First-principles data

Within PW91, Fe<sub>4</sub>As (Pm-3m) (remark: another spin order may be lower) is found to have a net magnetic moment of 9.58 μB/formula unit. Within r2SCAN, EuLiF<sub>3</sub> (R-3c) is found to have a total spin moment of 7.0 μB/formula unit. As<sub>2</sub>O<sub>3</sub>Te<sub>2</sub>Cl<sub>8</sub> (P-43m) was studied in r2SCAN+rVV10, where its magnetic moment per formula unit equals 0.00 μB. FeMnYGe<sub>2</sub> (I-4m2) was studied in r2SCAN (remark: other calculations of this phase find no net moment), where its total magnetization per formula unit equals 5.97 Bohr magnetons. quartz-type BAsO<sub>4</sub> was studied in r2SCAN, where its magnetic moment per formula unit equals 0.00 μB. Within r2SCAN, trigonal V<sub>6</sub>C<sub>5</sub> is found to have a total magnetic moment of 0.00 μB per formula unit. Within r2SCAN, Co<sub>4</sub>Hf<sub>3</sub>Si<sub>4</sub> (Immm) is found to have a total spin moment of 1.91 μB/formula unit. Within SCAN, Fe<sub>2</sub>O<sub>3</sub> (R-3c) (remark: other calculations of this phase find no net moment) is found to have a net moment per formula unit of 7.41 μB. Within r2SCAN, BaMo2O4(AsO4)2 (P21/c) is found to have a total spin moment of 0.00 μB/formula unit. TiScLa<sub>2</sub>O<sub>6</sub> (P4/mmm) was studied in PBE (remark: doubtful), where its net moment per formula unit equals 0.48 μB. Within r2SCAN+rVV10, In<sub>2</sub>AuPdRh (Pmc2<sub>1</sub>) is found to have a total magnetization per formula unit of 0.00 Bohr magnetons. Within r2SCAN, Mn2Rh3Bi (P4/nmm) is found to have a total spin moment of 10.04 μB per formula unit.